PBEsol+DMFT gives Co5Cr2V (space group I4/mmm) a largest paramagnetic-state d-shell local moment at long times of 0.496 μ_B, a largest instantaneous d-shell magnetic moment of 2.072 μ_B and a QP mass enhancement of 1.499.
PBEsol+DMFT gives Ni5Fe2Cr (space group I4/mmm) a largest paramagnetic-state d-shell local moment at long times of 2.040 μ_B and a largest instantaneous d-shell magnetic moment of 2.590 μ_B.